HSE06 predicts that TlFeTe2 (P21/c) has a computed energy gap of 1.32 eV. In experiments on TlFeTe2 (phase not stated), the band gap is 0.42 eV (electrical conductivity vs temperature). r2SCAN with HSE06 band edges predicts that a nitrogen dopant on an oxygen site (N_O) in rhombohedral BaZn₃V₂O₁₀H₂ (R3̄m, rhombohedral) (site 6c at 0 0 0.21) (remark: By its imaginary polar vibration the perfect crystal would distort at 0 K, and these numbers are for the undistorted form) has an unpaired-electron count n_unp at a net charge of +1 of 2, an unpaired-electron count n_unp at a net charge of 0 of 1 and an unpaired-electron count n_unp at a net charge of -1 of 0.00. r2SCAN+rVV10 predicts that tetragonal Pt₂Si(101) on an InSe(0001) (P6₃/mmc) substrate has a closest atomic contact across the interface of 2.52 Å and an interface dipole potential step ΔV of 0.61 eV. HSE06 + SOC predicts that conduction-band electrons in tetragonal mercury cadmium telluride (HgCdTe₂) (I4̄2d, tetragonal) has a (PF/τ)_max (300 K) of 0.80 ×10¹⁰ W/(m K² s), a (PF/τ)_max (600 K) of 2.2 ×10¹⁰ W/(m K² s) and a (PF/τ)_max (900 K) of 4.2 ×10¹⁰ W/(m K² s).